ZnSnSbAs (Cc); r2SCAN+SOC (remark: The undoped crystal's own electrons and holes change the coefficient by 10 μV/K or more up to 10¹⁸ per cm³ at 300 K, up to 10¹⁹ at 600 K and up to 10¹⁹ at 900 K, and the second set's often at heavier doping and lower temperature too. Those values, of which some even have their sign reversed, hang on the gap, and on giving electrons and holes the same relaxation time. r2SCAN usually makes a gap too narrow. HSE06 gives these bands a gap of 0.45 eV); undoped Seebeck coefficient (third, 300 K) -187 μV/K; undoped Seebeck coefficient (third, 600 K) -142 μV/K; undoped Seebeck coefficient (third, 900 K) -151 μV/K
Sc₂Ni₂Zn₃ (C2/m); r2SCAN meta-GGA; mean Bader charge (Sc) 1.52 e; mean Bader charge (Ni) -0.83 e; mean Bader charge (Zn) -0.46 e